Calculated properties

## Na₂ZnSnO₄ in Pc, monoclinic
r²SCAN results
total magnetic moment: 0.00 μB per formula unit

## titanium(IV) fluoride in I4₁22, tetragonal
r²SCAN results
total magnetic moment: 0.00 μB per formula unit